Ca₅Fe₆O₁₄ (space group Cmc2₁) / r2SCAN / unit cell volume (100 atoms) 1379 Å³ / volume per atom 13.79 Å³
RuO2 (space group P42/mnm) / MACE-MPA-0 (machine-learned potential) / volume of the unit cell (Z = 2) 65.83 Å³
Cl₂Zn (space group R-3m) / rev-vdW-DF2 / conventional cell volume (hexagonal axes) 191.1 Å³ / number of formula units Z 3
BiGdO₈V₂ (space group I-4) / r2SCAN / unit cell volume 298.8 Å³ / number of atoms in the cell 24
Pb₂S₃SeSn₂ (space group Cmmm) / r2SCAN+rVV10 / cell volume V 413.8 Å³ / number of atoms in the cell 16
ZnCd3S4 (space group P-43m) / Stillinger-Weber (force field) / volume of the unit cell 188.3 Å³ / number of formula units Z 1
Sb (space group Im-3m) / SevenNet-l3i5 (machine-learned potential) / cell volume V 54.88 Å³ / number of atoms in the cell 2
CdO₂Sn (space group P2₁/m) / PBE+D3(BJ) / volume of the conventional unit cell 137.5 Å³ / number of formula units Z 2
AlAs₂Ga (space group P3m1) / revTPSS / cell volume 274.7 Å³ / number of atoms in the cell 12
Ba₃OSe₄Si (space group R3m) / LDA / cell volume V (hexagonal axes, 27 atoms) 776.5 Å³
Cu₃Mg₂Pd (space group R-3m) / PBEsol / unit cell volume (hexagonal axes, Z = 3) 261.9 Å³
Ga₃IrY₂ (space group Cm) / r2SCAN+rVV10 / volume of the unit cell 233.9 Å³ / number of atoms in the cell 12 / volume per atom 19.49 Å³
Ga₃InPSb₃ (space group P1) / r2SCAN / unit cell volume 224.4 Å³ / number of formula units Z 1 / volume per atom 28.05 Å³
NaScTe₂ (space group R-3m) / PBEsol / volume of the conventional unit cell (hexagonal axes) 335.5 Å³ / number of formula units Z 3
BPd₆Y₂ (space group R-3m) / PBEsol / unit cell volume (hexagonal axes) 425.8 Å³ / number of atoms in the cell 27
rock-salt GeSe (space group Fm-3m) / PBEsol / unit-cell volume 171.4 Å³ / number of atoms in the cell 8 / volume per atom 21.42 Å³
MoSe₃Te₃Zr₂ (space group P3m1) / rev-vdW-DF2 / cell volume V (9 atoms) 227.0 Å³
CdCu₂Nd₂ (space group Cmmm) / r2SCAN / cell volume V 229.4 Å³ / number of atoms in the cell 10
Ir / PBE / unit cell volume (4 atoms) 57.68 Å³
Cu₃LaNi₄O₁₂ (space group Im-3) / r2SCAN / unit-cell volume (40 atoms) 376.0 Å³ / volume per atom 9.400 Å³
CuTa₅W₄ (space group P4/mmm) / EAM (force field) / conventional cell volume 164.5 Å³ / number of atoms in the cell 10
Cl₈Sn₂TiTl (space group P-1) / r2SCAN+U+rVV10 / conventional cell volume (Z = 1) 317.8 Å³
AsS₅YZr (space group P2₁) / r2SCAN+rVV10 / cell volume V 649.9 Å³ / number of atoms in the cell 32
Al₂MnO₄ (space group P4₁22) / r2SCAN+U / cell volume V (Z = 4) 274.1 Å³